Simulation summary

Q: What does DFT (PBE) give for orthorhombic AuCuSnBi intermetallic (Pmm2)?
A: The volume per atom is 23.1 Å³ per atom.